| compound | symmetry | system | functional | remark | result |
|---|---|---|---|---|---|
| C12H13BrO3 | #4 | - | r2SCAN+rVV10 | - | average Bader charge of C 0.19 e; average Bader charge of H 0.09 e; average Bader charge of O -1.13 e; average Bader charge of Br -0.10 e |
| Cd1 S4 Zn3(102) surface | #121 | - | r2SCAN meta-GGA | - | surface ionization potential 6.29 eV |
| Al3 Ga1 La2 Rh4 | #115 | - | r2SCAN meta-GGA | - | heat of formation -0.93 eV per atom |
| C2 Hf1 Ta1 | #123 | - | r2SCAN meta-GGA | - | bare intraband plasma frequency ħω_p 6.72 eV; smallest principal Drude plasma energy ħω_p 6.58 eV; energy of the lowest plasmon mode 22.47 eV; absorptance averaged over the solar spectrum in the opaque limit 44 %; light transmittance τv of a 10 nm layer 57 %; hyperbolic bandwidth 0.00 eV |
| marcasite-type RuTe2 | Pnnm | As on Te's site, in the growth that favours it most | r2SCAN with HSE06 band edges | further charges may be stable | formation energy with the Fermi level at midgap 0.49 eV |
| double perovskite Ba2HoRuO6(111) surface | - | terminated by a half layer of Ho over BaO3 | r2SCAN meta-GGA | 4f moments left out | local magnetic moment of the topmost Ru atoms 1.41 μ_B |
| Ge6 La2 Mn6 Sr1 | #139 | - | r2SCAN meta-GGA | - | average Bader charge of Sr 1.40 e; average Bader charge of La 1.49 e; average Bader charge of Mn 0.45 e; average Bader charge of Ge -1.18 e |
| Ir1 Nb6 Ta1 | #200 | - | r2SCAN meta-GGA | - | ħω_p 3.42 eV; RMS Fermi velocity 2.67 ×10⁵ m/s; interconnect figure of merit ρλ 12.7 ×10⁻¹⁶ Ω m² |
| YSc2Mg3 | P4/mmm | - | r2SCAN meta-GGA | - | magnetic moment 0.05 Bohr magnetons per atom |
| Ag5 Sn1 Zn2 | #71 | - | r2SCAN meta-GGA | - | ρλ along the worst axis 12.4 ×10⁻¹⁶ Ω m² |
| Si3Ge(112) (P-4m2) [diamond structure (110)] on top of Sc2O3(110) (Ia-3) | - | - | r2SCAN+rVV10 | - | ideal work of separation 1.11 J/m²; shortest distance across the interface 1.69 Å; interface dipole Δ 2.26 eV |
| Bi2 Hf3 Ti4 | #12 | - | r2SCAN meta-GGA | - | maximum integrated spin magnetization within an atomic sphere 0.85 μ_B |